Calculated properties

CrRh2Pd [P4/mmm]
functional: DFT (r2SCAN)
states at the Fermi level: 0.92 per eV per atom

K2ZrCl4Br2 [I4/m, tetragonal]
functional: HSE06+BSE
binding energy of the lowest direct exciton: 1.961 eV
energy of the lowest bright exciton: 2.833 eV
refractive index at 589 nm with excitons: 1.927